Simulation summary

When Np3 Rb3 S8 Tl1 (R-3m, #166) is calculated with r2SCAN+rVV10, the CBM effective mass is 19.00 m_0. We ran v2-sregTM on CaCu2Se2 (P-3m1) and found that its CBM effective mass is 0.13 m_0. We ran r²SCAN on CsNa2Be6(BO3)5 (C2) and found that its CBM effective mass is 0.58 m_0. We ran mBEEF on Ca4 O10 Ti3 (I4/mmm, #139) and found that its CBM effective mass is 0.67 m_0. We ran r²SCAN on Au1 Br2 Cl4 Fr2 Sc1 (I4/mmm, #139) and found that its CBM effective mass is 0.52 m_0. When Cl2 F4 Rb2 W1 (C2/m, #12) is calculated with r2SCAN+U, the CBM effective mass is 18.00 m_0. We ran r2SCAN+U on K2 Ni1 O6 P2 (R-3m, #166) and found that its CBM effective mass is 34.00 m_0. We ran TASK on Cd2 Mg6 S5 Te3 (P3m1, #156) and found that its CBM effective mass is 0.40 m_0. When Al1 Ga1 Ge1 Rb2 Si1 (Cm, #8) is calculated with r²SCAN (remark: doubtful), the CBM effective mass is 0.26 m_0. When Al1 Ge1 O3 (P-31m, #162) is calculated with BLYP, the CBM effective mass is 0.41 m_0. We ran r²SCAN on Cs1 F6 Li1 Pb1 (P312, #149) and found that its CBM effective mass is 1.30 m_0. When H2 K4 S1 (I41/amd, #141) is calculated with r2SCAN+rVV10, the CBM effective mass is 2.00 m_0. We ran DFT-LDA on K2 Na1 P1 (P63/mmc, #194) and found that its CBM effective mass is 0.12 m_0. When BaSi6ON8 (Imm2) is calculated with r²SCAN, the CBM effective mass is 1.00 m_0. We ran r²SCAN on Hf1 Ir1 Li1 Si1 (F-43m, #216) and found that its CBM effective mass is 0.50 m_0. We ran r2SCAN+rVV10 on Ba2MnS3 (Cmcm) and found that its CBM effective mass is 0.61 m_0. We ran GGA-PBEsol on Mg3 N4 W1 (C2/m, #12) and found that its CBM effective mass is 1.12 m_0. When CaMg2Se3 (Immm) is calculated with TASK (remark: doubtful), the CBM effective mass is 0.42 m_0. We ran r2SCAN+rVV10 on orthorhombic ReF6 and found that its CBM effective mass is 13.00 m_0. When Cl6 Ra1 Sn1 (R-3, #148) is calculated with r2SCAN+SOC, the CBM effective mass is 0.69 m_0. We ran r2SCAN+U on Ni1 O6 Pr2 Zr1 (P21/c, #14) and found that its CBM effective mass is 5.80 m_0. We ran r2SCAN+U on Cs1 F6 Rb1 W1 (P-31c, #163) and found that its CBM effective mass is 44.00 m_0. When Cd3 Mg1 Se2 Te2 (Amm2, #38) is calculated with r²SCAN, the CBM effective mass is 0.12 m_0. When Ni1 O4 Pb1 Zn1 (Imma, #74) is calculated with r2SCAN+U, the CBM effective mass is 0.25 m_0. When Cs1 F6 Tl1 Zr1 (P312, #149) is calculated with GGA-PBEsol, the CBM effective mass is 1.37 m_0. When As1 Ca2 Cl1 (P4/mmm, #123) is calculated with r²SCAN, the CBM effective mass is 0.21 m_0. We ran r2SCAN+rVV10 on Br1 H1 O1 Sn1 (C2/m, #12) and found that its CBM effective mass is 0.39 m_0. We ran DFT-LDA on Al1 Co1 La2 O6 (R-3, #148) and found that its CBM effective mass is 1.43 m_0. When Se2 Te1 (C2/m, #12) is calculated with r2SCAN+rVV10, the CBM effective mass is 0.29 m_0. When Eu2ZnNiO6 (P21/c) is calculated with r2SCAN+U, the CBM effective mass is 8.50 m_0. We ran r2SCAN+U on Co1 F4 Sn1 (C2, #5) and found that its CBM effective mass is 1.70 m_0. When ZnIn2S2Se2 (P1) is calculated with r²SCAN, the CBM effective mass is 0.18 m_0.